Within r2SCAN, orthorhombic ZnSe2O5 [Pbcn, No. 60] (at 300 K) is found to have a median free path ℓ of the phonons that carry heat of 16 nm, a thermal-conductivity-weighted median phonon group velocity of 2.1 km/s and a median lifetime of heat-carrying phonons of 6.7 ps.
Within r2SCAN+rVV10, rhombohedral CuGaTe2 [R3m, No. 160] (at 300 K) is found to have a median free path ℓ of the phonons that carry heat of 95 nm, a thermal-conductivity-weighted median phonon group velocity of 1.9 km/s and a median lifetime of heat-carrying phonons of 54 ps.
CuIrF6 [P-1] (at 300 K) was studied in r2SCAN, where its median free path ℓ of the phonons that carry heat equals 20 nm, its thermal-conductivity-weighted median phonon group velocity equals 2.5 km/s and its median lifetime of heat-carrying phonons equals 7.6 ps.
Within r2SCAN, cubic Ba2HfZrO6 [Fm-3m, No. 225] (at 300 K) is found to have a median free path ℓ of the phonons that carry heat of 5.4 nm, a thermal-conductivity-weighted median phonon group velocity of 3.0 km/s and a median lifetime of heat-carrying phonons of 2.5 ps.
Within r2SCAN, chopinite Mg3(PO4)2 (at 600 K) is found to have a median free path ℓ of the phonons that carry heat of 13 nm, a thermal-conductivity-weighted median phonon group velocity of 3.9 km/s and a median lifetime of heat-carrying phonons of 3.1 ps.
tetragonal Y2Ti2O5Se2 [I4/mmm, No. 139] (at 300 K) was studied in r2SCAN, where its median free path ℓ of the phonons that carry heat equals 14 nm, its thermal-conductivity-weighted median phonon group velocity equals 2.9 km/s and its median lifetime of heat-carrying phonons equals 4.6 ps.
Within r2SCAN+rVV10, tetragonal Sr2Ca2Bi2O [I4/mmm, No. 139] (at 300 K) is found to have a median free path ℓ of the phonons that carry heat of 31 nm, a thermal-conductivity-weighted median phonon group velocity of 2.2 km/s and a median lifetime of heat-carrying phonons of 14 ps.
Within r2SCAN, NaGaGe2O6 pyroxene (at 600 K) is found to have a median free path ℓ of the phonons that carry heat of 7.2 nm, a thermal-conductivity-weighted median phonon group velocity of 3.2 km/s and a median lifetime of heat-carrying phonons of 2.1 ps.